Computed values

PBE0 predicts that a defect pair of a Ge-on-Y substitution and a Zr-on-Y substitution in bixbyite Y2O3 has a binding energy (positive if they attract) (Ge_Y(+1) + Zr_Y(+1) → Ge_Y–Zr_Y(+2)) of -0.08 eV, a binding energy (positive if they attract) (Ge_Y(-1) + Zr_Y(+1) → Ge_Y–Zr_Y(0)) of 0.60 eV and a binding energy (positive if they attract) (Ge_Y(-1) + Zr_Y(0) → Ge_Y–Zr_Y(-1)) of 0.91 eV.
r2SCAN gives a defect pair of a Mg-on-Al substitution and a Ti-on-Al substitution in corundum (Al2O3) a transition level above valence band (0/-1) of 4.09 eV and a transition level above valence band (-1/-2) of 6.10 eV.
r2SCAN predicts that Li2CdSnSe2Te2 (C2, monoclinic) has a static dielectric constant of 9.3.
r2SCAN gives Y2ScAlS6 (R3, rhombohedral) an energy above hull of 87 meV/atom, a cohesive energy of 5.35 eV/atom and a density of 3.36 g/cm³.
r²SCAN+U, at the ground state's structure predicts that LaAl(BO3)2 (R-3) has an estimated depth of Ce³⁺'s 5d level below the conduction band of 0.99 eV.
r2SCAN predicts that ScGeF7 (P21/m) has a mean Bader charge (Sc) of 2.33 e, a mean Bader charge (Ge) of 2.85 e and a mean Bader charge (F) of -0.74 e.
r2SCAN gives ordered CsCaP0.5As0.5 (P4mm, tetragonal) a bulk modulus of 23 GPa.
r²SCAN+rVV10 predicts that Ba3SbAs (P21/c, monoclinic) has a shear modulus of 13.3 GPa, a Young's modulus of 34.4 GPa, a Poisson ratio of 0.29, a density of 4.96 g/cm³, a hydrostatic bulk modulus of 25.9 GPa and a universal anisotropy index of 1.4.
HSE06 predicts that MgZnCdSe2Te (Cm) has a calculated band gap of 1.54 eV.
r²SCAN+D3(BJ) predicts that InAlS3 (Cmc21) has a hole mass (harmonic mean over directions) of 0.914 m_e.
r²SCAN+U gives Tl2HgUBr8 (P2/m, monoclinic) a nearest neighbours (Hg–Br) of 2.46 Å, a nearest neighbours (U–Br) of 2.78 Å and a nearest neighbours (Tl–Br) of 3.19 Å.
r2SCAN predicts that BaIn4Ge2 (P42/mnm) has an interband ε2 (0.5 eV) of 128, an interband ε2 (0.75 eV) of 81, an interband ε2 (1 eV) of 58, an interband ε2 (1.25 eV) of 50, an interband ε2 (1.5 eV) of 48 and an interband ε2 (2 eV) of 26.